First-principles data

According to r²SCAN+D4, HfSbTe (space group P4/nmm) has a unit cell volume (6 atoms) of 149.2 Å³ and a volume per atom of 24.86 Å³. According to r²SCAN, NiAsP (space group Pbca) has a unit cell volume of 355.0 Å³, a number of formula units Z of 8 and a volume per atom of 14.79 Å³. According to WC, Y2O3 (space group R-3c) has a unit cell volume (hexagonal axes) of 430.6 Å³ and a number of atoms in the cell of 30. At the HSE level, Sn2Ge2Si9C (space group Cm) shows a unit cell volume (28 atoms) of 567.2 Å³. At the r²SCAN level, Cu2Pt2Ge (space group R-3m) shows a unit cell volume (hexagonal axes, Z = 3) of 205.8 Å³ and a volume per atom of 13.72 Å³. At the r²SCAN level, CsCl-type TcTi shows a unit cell volume (Z = 1) of 29.58 Å³ and a volume per atom of 14.79 Å³. According to CHGNet 0.3.0 (machine-learned potential), CdUSr2O6 (space group Fm-3m) has a unit cell volume (40 atoms) of 639.6 Å³ and a volume per atom of 15.99 Å³. According to r²SCAN+rVV10, InRu4Sc5 (space group P4/mmm) has a unit cell volume (10 atoms) of 173.5 Å³. According to PET-OMat-S (machine-learned potential), Pt3Rh (space group Cmmm) has a unit cell volume of 121.8 Å³ and a number of atoms in the cell of 8. According to r²SCAN, GaRhO4 (space group I41md) has a unit cell volume (Z = 4) of 244.1 Å³. According to r²SCAN, Ba2O3H2 (space group R-3m) has a unit cell volume (hexagonal axes) of 353.9 Å³ and a number of atoms in the cell of 21. At the MACE-MPA-0 (machine-learned potential) level, PbRuSr2O6 (space group I4/m) shows a unit cell volume of 289.9 Å³, a number of atoms in the cell of 20 and a volume per atom of 14.49 Å³. According to r²SCAN+rVV10, GaIn5Br6 (space group C2/m) has a unit cell volume (Z = 2) of 770.4 Å³. At the MACE-MPA-0 (machine-learned potential) level, InFe6Ge (space group P4/mmm) shows a unit cell volume (8 atoms) of 104.6 Å³. According to r²SCAN+rVV10, CuCsBr3 (space group C2221) has a unit cell volume (Z = 8) of 1192 Å³ and a volume per atom of 29.80 Å³. According to GGA-PBEsol, zinc-blende GaAs has a unit cell volume of 184.2 Å³ and a number of atoms in the cell of 8. At the MACE-MPA-0 (machine-learned potential) level, Al5WTi2 (space group Pmm2) shows a unit cell volume of 124.6 Å³ and a number of atoms in the cell of 8. At the MACE-MPA-0 (machine-learned potential) level, Pb3Ti2O7 (space group I4/mmm) shows a unit cell volume of 329.6 Å³ and a number of atoms in the cell of 24. At the PBE+D3(BJ) level, InAl4GaN6 (space group Cm) shows a unit cell volume of 274.8 Å³ and a number of atoms in the cell of 24. According to GGA-PBEsol, AgZnCa4 (space group I422) has a unit cell volume (12 atoms) of 357.0 Å³. At the r²SCAN level, Hf2N (space group Pnnm) shows a unit cell volume (Z = 2) of 91.92 Å³. According to LDA, SnGaIrEu (space group Amm2) has a unit cell volume of 322.4 Å³, a number of formula units Z of 4 and a volume per atom of 20.15 Å³. At the SevenNet-l3i5 (machine-learned potential) level, ZnPd3Fe2 (space group P4/mmm) shows a unit cell volume (Z = 1) of 84.76 Å³. At the r²SCAN+SOC level, Zn2AlIr6Nb3Ca3 (space group F222) shows a unit cell volume (Z = 4) of 1148 Å³. According to GFN1-xTB (tight binding), zinc-blende AlAs (space group F-43m) has a unit cell volume (8 atoms) of 173.7 Å³. At the PET-OMAD-S (machine-learned potential) level, ZnAl2 (space group I4/mcm) shows a unit cell volume of 193.3 Å³ and a number of formula units Z of 4. At the AM05 level, Ca3BiCl3 (space group Pm-3m) shows a unit cell volume (7 atoms) of 211.8 Å³. According to r²SCAN, Ag2CdGeTe4 (space group I-4) has a unit cell volume (16 atoms) of 516.8 Å³ and a volume per atom of 32.30 Å³. According to r²SCAN, NdKO2 (space group R-3m) has a unit cell volume (hexagonal axes) of 213.0 Å³, a number of atoms in the cell of 12 and a volume per atom of 17.75 Å³. At the Stillinger-Weber (force field) level, ordered Cd0.5Zn0.5Te (space group R3m) shows a unit cell volume (hexagonal axes) of 372.2 Å³ and a number of atoms in the cell of 12. According to GGA-PBEsol, NaCl-type CdTe has a unit cell volume (Z = 4) of 217.0 Å³ and a volume per atom of 27.12 Å³. At the GGA-PBE level, AlLuO3 (space group P63/mmc) shows a unit cell volume of 116.9 Å³ and a number of atoms in the cell of 10.